Computed values

amorphous 84TiO₂·16ZrO₂ by r2SCAN+rVV10 (remark: a learned potential made the glass) → average Born effective charge of O -2.68 e, average Born effective charge of Ti 5.30 e, average Born effective charge of Zr 5.62 e
orthorhombic Cs3CuSn4 in Pmmn, No. 59 by DFT (r2SCAN) → calculated VBM–CBM gap 0.86 eV
trigonal In6P4AsSb in P3m1, No. 156 by PET-OMAD-S (machine-learned potential) → incompressibility 56 GPa
2H-SiC in P63mc, started as wurtzite by PET-OMAD-S (machine-learned potential) → incompressibility 213 GPa; vs measured: SiC (phase not stated): bulk modulus 234 GPa
trigonal Cd3PCl3 in P-3m1, No. 164, at T = 300 K by r2SCAN+rVV10 → κph 0.87 W/(m·K), lattice thermal conductivity without isotope scattering 0.87 W/(m·K), lattice thermal conductivity including grain-boundary scattering (100 nm grains) 0.70 W/(m·K), phonon thermal diffusivity Dph 0.57 mm²/s, CV per unit volume 1.53 MJ/(m³ K), Cv-weighted anharmonic phonon linewidth as % of frequency 6.3
triclinic Zn2V3O8 in P1, No. 1, at T = 300 K by r2SCAN+U → κph 8.1 W/(m·K), lattice thermal conductivity without isotope scattering 8.1 W/(m·K), lattice thermal conductivity including grain-boundary scattering (100 nm grains) 4.4 W/(m·K), phonon thermal diffusivity Dph 2.8 mm²/s, CV per unit volume 2.85 MJ/(m³ K), Cv-weighted anharmonic phonon linewidth as % of frequency 2.9
trigonal BaFeS2O8 in P-3m1, No. 164, ε_[0001] = -1.5%, uniaxial by hybrid DFT (HSE06) → largest on-site spin moment 3.647 μB, energy difference ΔE with respect to the unstrained lattice 0.607 meV atom⁻¹, uniaxial normal stress (compression negative) -0.885 GPa
monoclinic C6H6NNaO3S in P21/c, No. 14, hydrogen-site vacancy, 4e Wyckoff site, (x, y, z) = (0.14, 0.08, 0.8) by r2SCAN+rVV10 with HSE06 band edges (remark: further charges may be stable) → 0–0 transition energy for electron capture starting from charge state 0 1.39 eV, lattice relaxation energy for electron capture by the 0 charge state 0.50 eV, average phonon energy for electron capture in charge state 0 84 meV, classical activation energy for non-radiative electron capture by a centre of charge 0 0.39 eV, vertical emission energy for radiative electron capture by the 0 state 0.89 eV, emission linewidth at 300 K for electron capture by the 0 charge state 0.50 eV
trigonal RbCdSbBr6 in P312, No. 149 by r2SCAN+rVV10 → Bader partial charge averaged over Rb sites 0.86 e, Bader partial charge averaged over Cd sites 1.10 e, Bader partial charge averaged over Sb sites 1.45 e, Bader partial charge averaged over Br sites -0.57 e
hexagonal YTiB4 in P6/mmm, No. 191 by r2SCAN+DMFT at 600 K with a fixed double counting, paramagnetic → paramagnetic DMFT band gap 0.0 eV, m*/m_band (DMFT) 1.05, γ per formula unit (DMFT) 3.7 mJ/(mol K²), maximum instantaneous local moment along a single axis (DMFT) 1.52 μB, largest long-lived local moment along one axis in paramagnetic DMFT 0.03 μB
scheelite-type dysprosium vanadate by DFT (r2SCAN) → Dy c-axis RMS displacement at 298 K 0.062 Å, rms vibrational amplitude of dysprosium in a direction perpendicular to c at 298 K 0.066 Å, V c-axis RMS displacement at 298 K 0.069 Å, rms vibrational amplitude of vanadium in a direction perpendicular to c at 298 K 0.058 Å, O c-axis RMS displacement at 298 K 0.082 Å, rms vibrational amplitude of oxygen in a direction perpendicular to c at 298 K 0.082 Å
HfRhP in P31m, neutral P vacancy (next to 3 Hf and 6 Rh), 27-atom cell, from the pure elements by SG4 → formation energy E_f 2.13 eV
tetragonal Ba3SrSc2Ta2O12 in P42/mcm, No. 132, (2 1 0) surface by DFT (r2SCAN) → specific surface energy 1.37 J/m^2
monoclinic C8H12CdN8O4 in P21/c, No. 14 by r2SCAN+rVV10 → calculated VBM–CBM gap 3.33 eV
BaSrS6 in C2, 1 + 1 superlattice by DFT (r2SCAN) → formation energy -1.25 eV/atom
orthorhombic Lu2MgSe4 in Pnma, No. 62 by DFT (r2SCAN) → mass density 6.51 g/cm³, formation energy with respect to competing phases 79 meV atom⁻¹, cohesion energy 4.77 eV/atom